{"formula": "Fe4MoV5", "sg": "P4/mmm", "xc": "r2SCAN", "formation energy [eV/atom]": -0.06}
{"formula": "Sn2Rh2Pr3", "sg": "Pbcm", "xc": "r2SCAN", "formation energy [eV/atom]": -0.86}